- cubic TaAlBa₂O₆ in Fm3̄m: DFT (PBEsol) lowest optical phonon at the zone centre (negative if imaginary) 135.1 cm⁻¹
- La2RhAu in R3m: DFT (PBEsol) lowest optical phonon at the zone centre (negative if imaginary) 67.82 cm⁻¹, resistivity from phonons at 300 K (in the basal plane) 56.23 μΩ cm, resistivity from phonons at 300 K (along c) 67.75 μΩ cm, electron-phonon coupling constant λ 0.417, electrons' mean free path at 300 K 4.920 nm
- monoclinic LiLaCaS₃ in C2/m, in the unit cell of CaYLiS₃: r2SCAN meta-GGA lowest optical phonon at the zone centre (negative if imaginary) 53.56 cm⁻¹, mean electronic relative permittivity 5.630, long-wavelength refractive index (mean over directions) 2.373
- chalcopyrite ZnSnAs2 in I-42d, +0.5% biaxial strain in the (001) plane: r2SCAN meta-GGA lowest optical phonon at the zone centre (negative if imaginary) 66.30 cm⁻¹
- tetragonal Au₂VNb in P4/mmm, (110) in-plane biaxial strain of -0.75%: HSE06 hybrid DFT lowest optical phonon at the zone centre (negative if imaginary) 75.73 cm⁻¹
- rhombohedral CuF₃ in R3̄c, (101̄0) biaxial strain, ε∥ = +2.4%, ε⊥ = 0: r2SCAN meta-GGA lowest optical phonon at the zone centre (negative if imaginary) 78.49 cm⁻¹
- orthorhombic Zn₃STe₂ in Imm2: BEEF-vdW lowest optical phonon at the zone centre (negative if imaginary) 26.33 cm⁻¹
- monoclinic In₂TlRbCl₄ in P2/m: DFT (PBEsol) lowest optical phonon at the zone centre (negative if imaginary) -38.86 cm⁻¹, mean electronic relative permittivity 4.301, long-wavelength refractive index (mean over directions) 2.074
- hexagonal BI₃ in P6₃/m, pressurized to 4 GPa: r2SCAN+D3(BJ) lowest optical phonon at the zone centre (negative if imaginary) 46.65 cm⁻¹
- nine-layer rhombohedral RuBaO₃, [11̄00], [112̄0] shear strain component = +1.8%: r2SCAN meta-GGA lowest optical phonon at the zone centre (negative if imaginary) 69.97 cm⁻¹
- cubic WBiBaKO₆ in F4̄3m: DFT (PBEsol) lowest optical phonon at the zone centre (negative if imaginary) -109.5 cm⁻¹
- Al4NP2Bi in P-4m2: BEEF-vdW lowest optical phonon at the zone centre (negative if imaginary) 45.71 cm⁻¹
- orthorhombic ZnLi₂I₄ in Cmmm: PET-OMAD-S+D3(BJ) (machine-learned potential) lowest optical phonon at the zone centre (negative if imaginary) 49.26 cm⁻¹
- Cr4Ru in I4/m, -1% biaxial strain in the (001) plane: PET-OMAD-S (machine-learned potential) lowest optical phonon at the zone centre (negative if imaginary) 160.6 cm⁻¹
- trigonal PtSnS₂Te₂ in P3m1: rev-vdW-DF2 lowest optical phonon at the zone centre (negative if imaginary) 24.51 cm⁻¹
- Ti2TaMn in I4/mmm: PET-OMat-S (machine-learned potential) lowest optical phonon at the zone centre (negative if imaginary) 100.1 cm⁻¹